DFT results

At the DFT-r2SCAN level, Mg6Pt5Au [Cmmm] shows an energy above the convex hull of 10 meV per atom, an E_coh per atom of 4.36 eV per atom, an electronic DOS g(E_F) of 0.22 per eV per atom, a bare Sommerfeld coefficient of 6.2 mJ/(mol K²), a volumetric mass density of 11.59 g/cm3 and a ΔE_f with SOC of -0.824 eV per atom.
According to r²SCAN+rVV10, harmonic, at constant volume, Cu3GaTe4 [Pmn21] has a r2SCAN harmonic phonon heat capacity at 298 K of 192.0 J/(mol K).
As measured, unstrained Nb3Sn (A15, Pm-3n) has a Sommerfeld coefficient of 54.8 mJ/(mol K²). According to PBEsol+DMFT, A15 niobium stannide (Nb3Sn) [Pm-3n] (-3% (110) biaxial strain) has a Sommerfeld constant of 13.028 mJ/(mol K²).
At the DFT-r2SCAN level, Ca2ScPt4Ga3 [P-4m2] shows an energy above the convex hull of 31 meV per atom, an E_coh per atom of 4.97 eV per atom, an electronic DOS g(E_F) of 0.40 per eV per atom, a bare Sommerfeld coefficient of 9.5 mJ/(mol K²), a volumetric mass density of 9.63 g/cm3 and a ΔE_f with SOC of -1.001 eV per atom.